First-principles data

crystal, symmetry, case, experimental value, theory, remark, result
rock-salt NaF, Fm-3m, -, band gap 11.5 eV (approximate), DFT-HSE06, -, computed VBM–CBM gap 8.6 eV
CaPa2MoO8, Cmmm, -, -, r2SCAN + spin-orbit coupling, -, spin part of the magnetisation 0.14 T
TiPd3Al, Cmcm, -, -, DFT-r2SCAN, -, Ti 3d orbital occupancy per atom 2.7; centroid of the occupied Ti 3d PDOS (EF = 0) -2.45 eV; Pd 4d orbital occupancy per atom 9.3; centroid of the occupied Pd 4d PDOS (EF = 0) -3.54 eV; Al 3p orbital occupancy per atom 2.4; centroid of the occupied Al 3p PDOS (EF = 0) -3.41 eV
CrFeRh14, P4/mmm, "Cu substituting for Rh (site 2 of 5), 1 in 28", -, PET-OMat-S (machine-learned potential), -, energy of substitution 0.0 eV
K2O6Rh2Sn, "C2/m, monoclinic", -, -, DFT-r2SCAN, -, energy above the ground-state hull 0.0 meV per atom; cohesive energy 4.47 eV per atom; crystallographic density Dx 5.35 g/cm^3; spin-orbit-corrected formation energy per atom -1.478 eV per atom
Al4Se7Sn, "Pc, monoclinic", "nitrogen-on-selenium substitution, lattice site 2a (0.21 0.24 0.93), growth environment most favourable for its incorporation", -, r2SCAN+rVV10 with HSE06 band edges, further charges may be stable, "E_f(q = 0, EF = E_VBM) 2.21 eV; E_f(q = -1, EF = E_VBM) 2.81 eV"
CsCl-type ITl, -, -, "zone-centre TO phonon 53 cm⁻¹ (CsCl type, infrared absorption)", DFT-PBEsol, without LO-TO splitting, highest phonon wavenumber at q = 0 (without LO–TO splitting) 32 cm^-1
hexagonal La2O3, "P-3m1, trigonal", hydrogen interstitial defect complexed with a nitrogen-on-oxygen substitution, -, DFT-HSE06, the host may rearrange around N_O–H_i(+2), E(2+/0) - E_VBM 1.56 eV; E_CBM - E(2+/0) 3.75 eV
CuGaMo2O8, C2/c, -, -, DFT-r2SCAN, -, stiffness coefficient c44 61.5 GPa; stiffness coefficient c55 74.2 GPa; stiffness coefficient c66 34.7 GPa; stiffness coefficient c15 9.6 GPa; stiffness coefficient c25 11.4 GPa; stiffness coefficient c35 2.8 GPa
BaAg2Sb2, I4/mmm, -, -, SCAN, -, electronic DOS in a window of about ±0.4 eV centered on the Fermi energy 0.361 states/eV per atom
SrZnOS, P63mc, -, -, DFT-r2SCAN, signs depend on the cell's orientation, r33 (electronic contribution) 1.07 pm/V; r13 (electronic contribution) 0.03 pm/V; r51 (electronic contribution) 0.03 pm/V
Cu4NiZn5, "P4/mmm, tetragonal", -, -, DFT-r2SCAN, -, imaginary part of the interband dielectric function at 3 eV 9.6; imaginary part of the interband dielectric function at 5 eV 6.1